Calculated properties

Calculations on β-digallium triselenide [Cc] with evGW0 from r2SCAN yield a smallest direct gap from eigenvalue self-consistent GW0 of 2.63 eV. Experiment gives it a band gap of 1.98 eV (β, 300 K, electrical).
With evGW0 from r2SCAN, we obtain for corundum-type indium sulphide a smallest direct gap from eigenvalue self-consistent GW0 of 1.85 eV. When In2S3 (β, tetragonal, spinel type, I41/amd) is measured, the smallest direct gap is 2.03 eV.